First-principles data

Formula; Symmetry; Method; Result
CaAg; P4/mmm; PW91; "unit-cell volume 51.05 Å³; number of atoms in the cell 2"
bismuth(III) telluride; #70; r2SCAN+rVV10; unit-cell volume (80 atoms) 2908 Å³